Simulation summary

RbAgSn2Br6 [R3] was studied in r2SCAN+rVV10, where its V/N equals 35 Å³/atom.
Within r²SCAN, Y3SiN2 [No. 194] is found to have a V/N of 18 Å³/atom.